{"compound": "GaAuCd2Te4", "space_group": "I-42m, #121", "system": "temperature: 300", "method": "Boltzmann equation in PET-MAD, on a structure that the potential relaxed and DFT didn't", "average phonon linewidth-to-frequency ratio at 300 K from the Boltzmann transport equation with a machine-learned interatomic potential [%]": 22.04}
{"compound": "Tl2MgSnTe4", "space_group": "I-42m", "system": "temperature: 300", "method": "Boltzmann equation in PET-MAD, on a structure that the potential relaxed and DFT didn't", "average phonon linewidth-to-frequency ratio at 300 K from the Boltzmann transport equation with a machine-learned interatomic potential [%]": 16.32}